DFT results

## Zn3N2 (C2/m)
r²SCAN results
unit-cell volume (Z = 6): 330.5 Å³

## Ca2Pt6P (C2/m)
r²SCAN results
unit-cell volume (Z = 2): 313.6 Å³

## LiAg2Ge (Fm-3m)
GGA-PBE results
unit-cell volume (Z = 4): 266.1 Å³

## ordered Hf₀.₅Zr₀.₅NbO₄ (C222, no. 21)
MACE-MPA-0 (machine-learned potential) results
unit-cell volume: 333.2 Å³
number of atoms in the cell: 24

## distrontium iridium tetroxide (Sr₂IrO₄) (P4/mmm, no. 123)
GGA-PBEsol results
unit-cell volume: 112.1 Å³
number of atoms in the cell: 7

## hcp hafnium (P6₃/mmc, no. 194)
RPBE results
unit-cell volume (2 atoms): 46.16 Å³

## ZrAgZn (C2/m, no. 12)
r²SCAN results
unit-cell volume (12 atoms): 217.8 Å³
volume per atom: 18.15 Å³

## MgGeSe₂ (P-3m1, no. 164)
vdW-DF-cx results
unit-cell volume (4 atoms): 89.55 Å³

## Lu₂Bi₂AsCl (P3m1, no. 156)
r2SCAN+D3(BJ) results
unit-cell volume (Z = 2): 337.6 Å³

## TaWN₂ (Imm2, no. 44)
GGA-PBE results
unit-cell volume: 85.16 Å³
number of atoms in the cell: 8

## La2YBi3 (Immm)
r2SCAN+rVV10 results
unit-cell volume (12 atoms): 415.7 Å³
volume per atom: 34.64 Å³

## Ga₃As₂Sb (Imm2, no. 44)
GGA-PBE results
unit-cell volume: 309.1 Å³
number of formula units Z: 2

## LiLa2Ir3 (P63/mmc)
GGA-PBE results
unit-cell volume: 227.9 Å³
number of formula units Z: 2

## La₃ZnSn₂ (P4/mmm, no. 123)
GGA-PBEsol results
unit-cell volume: 165.2 Å³
number of atoms in the cell: 6

## Sc₃TiN₄ (Pm-3m, no. 221)
GGA-PBE results
unit-cell volume: 87.69 Å³
number of formula units Z: 1

## beta-Zn2V2O7 (C2/m)
PET-OMAD-S (machine-learned potential) results
unit-cell volume (22 atoms): 263.4 Å³

## WHfTiO6 (P1)
PET-OMat-S (machine-learned potential) results
unit-cell volume (9 atoms): 186.3 Å³
volume per atom: 20.70 Å³

## Li₂MgZrO₄ (I-4m2, no. 119)
GGA-PBEsol results
unit-cell volume (16 atoms): 157.7 Å³

## Pb₂SbI (R-3m, no. 166)
r2SCAN+rVV10 results
unit-cell volume (hexagonal axes): 427.0 Å³
number of formula units Z: 3

## Na₇Al₃O₈ (P-1, no. 2)
r²SCAN results
unit-cell volume: 457.9 Å³
number of atoms in the cell: 36
volume per atom: 12.72 Å³

## Cd2Mg2SSe3 (P3m1)
HSE results
unit-cell volume: 214.1 Å³
number of atoms in the cell: 8

## Ca3Ni4Si4 (I-43m)
r²SCAN results
unit-cell volume: 365.6 Å³
number of atoms in the cell: 22

## Ba₂Cr₂O₅ (Pbam, no. 55)
PBE+U results
unit-cell volume (Z = 2): 264.2 Å³

## KBeSb (P-6m2, no. 187)
HSEsol results
unit-cell volume: 81.25 Å³
number of atoms in the cell: 3
volume per atom: 27.08 Å³

## CeCoB4 (P4/mmm)
r²SCAN results
unit-cell volume (Z = 1): 61.08 Å³
volume per atom: 10.18 Å³

## TiNi₄Al₅ (P4/mmm, no. 123)
PET-OMat-S (machine-learned potential) results
unit-cell volume (10 atoms): 128.3 Å³

## CoNiGeSi (Pmn2₁, no. 31)
SevenNet-0 (machine-learned potential) results
unit-cell volume: 100.9 Å³
number of atoms in the cell: 8
volume per atom: 12.62 Å³

## Pt8In2Sb (P4/mmm)
GGA-PBE results
unit-cell volume (Z = 1): 192.0 Å³

## Tl₃CrSn₂Se₆ (C2/m, no. 12)
r2SCAN+rVV10 results
unit-cell volume (Z = 2): 621.4 Å³
volume per atom: 25.89 Å³

## Be₄AlAsSe₄ (Cmc2₁, no. 36)
HSE results
unit-cell volume (Z = 4): 728.4 Å³

## CsTl₄F₅ (C2/m, no. 12)
r2SCAN+rVV10 results
unit-cell volume: 442.0 Å³
number of formula units Z: 2

## NiAgCu4 (Cm)
GGA-PBEsol results
unit-cell volume: 144.9 Å³
number of formula units Z: 2